Computed values

Calculations on Dy2Co3Si5 in C2/c with r2SCAN yield an elastic constant (C46) of -4.6 GPa.
Calculations on rhombohedral Sn2Ni2TaSc in #160 with r2SCAN yield an elastic constant (C11) of 242 GPa, an elastic constant (C12) of 80.8 GPa, an elastic constant (C13) of 79.7 GPa, an elastic constant (C33) of 227 GPa, an elastic constant (C44) of 84.8 GPa and an elastic constant (C14) of 5.4 GPa.